According to DFT-r2SCAN, Nb2AlSb3 (space group P-4m2, tetragonal) has an absorption cross section per unit volume of a small sphere in water from 400 to 700 nm of 7.0 μm²/μm³ and an absorption cross section per unit volume of a small sphere in water from 700 to 1350 nm of 2.9 μm²/μm³.

At the DFT-r2SCAN level, AgGaSn (space group P4/nmm, tetragonal) shows an absorption cross section per unit volume of a small sphere in water from 400 to 700 nm of 7.4 μm²/μm³ and an absorption cross section per unit volume of a small sphere in water from 700 to 1350 nm of 1.6 μm²/μm³.

At the DFT-r2SCAN level, RhPt3Bi4 (space group P2/m) shows an absorption cross section per unit volume of a small sphere in water from 400 to 700 nm of 17 μm²/μm³ and an absorption cross section per unit volume of a small sphere in water from 700 to 1350 nm of 3.3 μm²/μm³.

At the DFT-r2SCAN level, Ti2MnNiIr2Ga2 (space group P-4m2) shows an absorption cross section per unit volume of a small sphere in water from 400 to 700 nm of 9.6 μm²/μm³ and an absorption cross section per unit volume of a small sphere in water from 700 to 1350 nm of 3.5 μm²/μm³.